First-principles data

Cs3Be2Br8 (R-3m) by HSE -> calculated energy gap for one spin direction 6.19 eV
Cs4CuP2 (R-3m) by HSE -> calculated energy gap for one spin direction 1.87 eV
CsCmO3 (Pm-3m) by HSE -> calculated energy gap for one spin direction 5.67 eV
V2IrAl (F-43m) by HSE -> calculated energy gap for one spin direction 1.15 eV